DFT results

- orthorhombic Hf$_4$Zr$_2$FeAs$_2$ (#38): SevenNet-0 (machine-learned potential) unit cell volume (Z = 2) 343.6 Å³